First-principles data

hexagonal NaCl (P6<sub>3</sub>/mmc, no. 194) | r2SCAN | magnetic moment: 0.00 μB/formula unit
rhombohedral Rh<sub>2</sub>PtCu (R3m, no. 160) | r2SCAN (remark: the magnetic order is undecided) | magnetic moment: 0.00 μB/formula unit
Ni4In (Imma) | HSE06 (remark: another spin order may be lower) | total spin moment: 2.70 μB/formula unit
Rh2Se9Cl6 (I41/a) | r²SCAN+rVV10 | magnetic moment: 0.00 μB per formula unit